Formula & Symmetry & Functional & Result \\
\hline
ordered Cd0.5Zn0.5Se0.5Te0.5 & P3m1 & r²SCAN & volume of the unit cell 229.7 Å³; number of atoms in the cell 8; volume per atom 28.72 Å³ \\
CdPtF6 & R-3 & GGA-PBEsol & cell volume V (hexagonal axes, Z = 3) 335.9 Å³ \\